{"formula": "Zr4N5", "sg": "P21/m, monoclinic", "xc": "r2SCAN meta-GGA", "unit cell volume (Z = 4) [Å³]": 453.2}
{"formula": "MgGeBi2", "sg": "P4/mmm", "xc": "MS-B86bl", "unit cell volume (4 atoms) [Å³]": 102.5}
{"formula": "molybdenum tetraboride", "sg": "Immm, orthorhombic", "xc": "DFT (PBEsol)", "unit cell volume (Z = 2) [Å³]": 83.93}
{"formula": "cubic cesium lead fluoride", "sg": "Pm-3m, cubic", "xc": "PET-MAD-S 1.6+D3(BJ) (machine-learned potential)", "unit cell volume [Å³]": 111.5, "number of atoms in the cell": 5, "volume per atom [Å³]": 22.29}
{"formula": "Rb2NaRhCl6", "sg": "P-3m1, trigonal", "xc": "SG4", "unit cell volume (Z = 1) [Å³]": 289.8}
{"formula": "La2Pt", "sg": "Pnma, orthorhombic", "xc": "r2SCAN meta-GGA", "unit cell volume (12 atoms) [Å³]": 347.3}
{"formula": "SrPtN", "sg": "P4/mmm", "xc": "r2SCAN meta-GGA", "unit cell volume [Å³]": 57.03, "number of formula units Z": 1}
{"formula": "Ru2ZrSi", "sg": "Fm-3m", "xc": "r2SCAN+rVV10", "unit cell volume (Z = 4) [Å³]": 233.9}
{"formula": "Nb2WGe6", "sg": "C222", "xc": "r2SCAN+SOC", "unit cell volume (18 atoms) [Å³]": 284.2, "volume per atom [Å³]": 15.79}
{"formula": "MgHf2Ir", "sg": "Fm-3m, cubic", "xc": "DFT (PBEsol)", "unit cell volume [Å³]": 291.3, "number of atoms in the cell": 16}
{"formula": "ScMg", "sg": "Pmmn", "xc": "r2SCAN meta-GGA", "unit cell volume [Å³]": 188.8, "number of atoms in the cell": 8, "volume per atom [Å³]": 23.60}
{"formula": "Y4SiAs2Br", "sg": "I4/mmm, tetragonal", "xc": "r2SCAN meta-GGA", "unit cell volume [Å³]": 396.6, "number of atoms in the cell": 16}
{"formula": "MgHfGa2", "sg": "P4/mmm, tetragonal", "xc": "SOGGA", "unit cell volume (Z = 1) [Å³]": 68.33}
{"formula": "PtCdInZn", "sg": "P4mm, tetragonal", "xc": "DFT (PBEsol)", "unit cell volume (4 atoms) [Å³]": 70.65}
{"formula": "Pt4GeSi", "sg": "P-6m2, hexagonal", "xc": "DFT (PBEsol)", "unit cell volume (6 atoms) [Å³]": 89.65}
{"formula": "hafnium titanate", "sg": "Pmn21, orthorhombic", "xc": "DFT (PBE)", "unit cell volume [Å³]": 140.1, "number of atoms in the cell": 12}
{"formula": "KLaRu2O6", "sg": "P4/mmm, tetragonal", "xc": "SevenNet-l3i5 (machine-learned potential)", "unit cell volume (10 atoms) [Å³]": 126.6}
{"formula": "Sr2Ir3Sb", "sg": "R-3m, rhombohedral", "xc": "r2SCAN meta-GGA", "unit cell volume (hexagonal axes, 18 atoms) [Å³]": 367.0}
{"formula": "NiAs-type MgSe", "sg": "P63/mmc", "xc": "HSE06 hybrid DFT", "unit cell volume [Å³]": 81.93, "number of atoms in the cell": 4}
{"formula": "Zr2SSeTe2", "sg": "P3m1, trigonal", "xc": "PBE+D3(BJ)", "unit cell volume [Å³]": 156.9, "number of formula units Z": 1}
{"formula": "Cs4Au6S5", "sg": "P31m, trigonal", "xc": "PW91", "unit cell volume (15 atoms) [Å³]": 519.0}
{"formula": "wurtzite indium arsenide", "sg": "P63mc, hexagonal", "xc": "DFT (PBEsol)", "unit cell volume [Å³]": 112.8, "number of formula units Z": 2}
{"formula": "HgSnBiSb", "sg": "I212121, orthorhombic", "xc": "r2SCAN+SOC", "unit cell volume [Å³]": 587.1, "number of formula units Z": 4}
{"formula": "PbB2SnO6", "sg": "R-3, rhombohedral", "xc": "LAK", "unit cell volume (hexagonal axes) [Å³]": 368.1, "number of atoms in the cell": 30}
{"formula": "monoclinic InSe", "sg": "C2/m", "xc": "SevenNet-0+D3(BJ) (machine-learned potential)", "remark": "doubtful: it relaxed to a cell whose proportions differ from the given one's by over 8%", "unit cell volume (8 atoms) [Å³]": 204.0}
{"formula": "BeZn4Te5", "sg": "I-4m2, tetragonal", "xc": "PET-MAD-S 1.6 (machine-learned potential)", "unit cell volume [Å³]": 546.4, "number of formula units Z": 2, "volume per atom [Å³]": 27.32}
{"formula": "BaPbZr2O6", "sg": "P4/mmm, tetragonal", "xc": "DFT (PBEsol)", "unit cell volume (10 atoms) [Å³]": 144.7, "volume per atom [Å³]": 14.47}
{"formula": "Zr4Nb5Al3", "sg": "Amm2", "xc": "DFT (PBEsol)", "unit cell volume [Å³]": 452.2, "number of atoms in the cell": 24}
{"formula": "La7Co2Ag2", "sg": "Cmmm", "xc": "r2SCAN meta-GGA", "unit cell volume (22 atoms) [Å³]": 654.5}
{"formula": "HfZr2NiCu2In3", "sg": "Amm2, orthorhombic", "xc": "r2SCAN meta-GGA", "unit cell volume [Å³]": 324.7, "number of formula units Z": 2}
{"formula": "Cu21Si2Ge", "sg": "Immm, orthorhombic", "xc": "r2SCAN meta-GGA", "unit cell volume (Z = 2) [Å³]": 558.0}
{"formula": "BeZnSn2As4", "sg": "I-4", "xc": "MACE-MPA-0 (machine-learned potential)", "unit cell volume (Z = 2) [Å³]": 390.7}